Simulation summary

DFT-r2SCAN gives Er5Pt3 [P63/mcm] a reflectivity at 450 nm of 55 %, a reflectivity at 550 nm of 57 %, a reflectivity at 633 nm of 58 % and a reflectivity at 650 nm of 58 %. DFT-r2SCAN predicts that YPtSi [I4₁md, tetragonal] has a reflectivity at 450 nm of 37 %, a reflectivity at 550 nm of 54 %, a reflectivity at 633 nm of 59 % and a reflectivity at 650 nm of 60 %. DFT-r2SCAN gives MnCuAu2 [P4/mmm] a reflectivity at 450 nm of 44 %, a reflectivity at 550 nm of 53 %, a reflectivity at 633 nm of 62 % and a reflectivity at 650 nm of 65 %. r²SCAN+rVV10 predicts that Ba2Pd5Sb4 [Fmmm] has a reflectivity at 450 nm of 36 %, a reflectivity at 550 nm of 45 %, a reflectivity at 633 nm of 44 % and a reflectivity at 650 nm of 44 %. DFT-r2SCAN predicts that CmNi2Pt3 [P6/mmm] has a reflectivity at 450 nm of 58 %, a reflectivity at 550 nm of 61 %, a reflectivity at 633 nm of 63 % and a reflectivity at 650 nm of 65 %. DFT-r2SCAN gives Ti₆Pt₇Al₁₆ [Fm-3m, cubic] a reflectivity at 450 nm of 48 %, a reflectivity at 550 nm of 55 %, a reflectivity at 633 nm of 55 % and a reflectivity at 650 nm of 54 %. DFT-r2SCAN predicts that Ba₃LaB₂₄ [P4/mmm, tetragonal] has a reflectivity at 450 nm of 30 %, a reflectivity at 550 nm of 29 %, a reflectivity at 633 nm of 25 % and a reflectivity at 650 nm of 24 %. DFT-r2SCAN predicts that Nd₃Tl [Pm-3m, cubic] has a reflectivity at 450 nm of 49 %, a reflectivity at 550 nm of 63 %, a reflectivity at 633 nm of 64 % and a reflectivity at 650 nm of 65 %. DFT-r2SCAN predicts that MnNiIr₂ [I4/mmm, tetragonal] has a reflectivity at 450 nm of 66 %, a reflectivity at 550 nm of 66 %, a reflectivity at 633 nm of 70 % and a reflectivity at 650 nm of 71 %. DFT-r2SCAN predicts that Tb₃Se₄ [I-43d, cubic] has a reflectivity at 450 nm of 27 %, a reflectivity at 550 nm of 19 %, a reflectivity at 633 nm of 21 % and a reflectivity at 650 nm of 21 %. DFT-r2SCAN gives Ta₂CrAl₃ [R-3m, rhombohedral] a reflectivity at 450 nm of 52 %, a reflectivity at 550 nm of 54 %, a reflectivity at 633 nm of 55 % and a reflectivity at 650 nm of 55 %. DFT-r2SCAN predicts that TaNbFe [I4mm, tetragonal] has a reflectivity at 450 nm of 59 %, a reflectivity at 550 nm of 58 %, a reflectivity at 633 nm of 62 % and a reflectivity at 650 nm of 62 %.